First-principles data

ScOI (scandium oxyiodide) (C2/m) was studied in r2SCAN+rVV10, where its average QTAIM charge of Sc equals 2.02 e, its average QTAIM charge of O equals -1.36 e and its average QTAIM charge of I equals -0.65 e.
Within r2SCAN meta-GGA, Y2IrZn (Amm2) is found to have a hyperbolic spectral bandwidth Δ(ħω) of 0.00 eV and a mean ε2 over 800–2500 nm (interband only, no Drude term) of 46.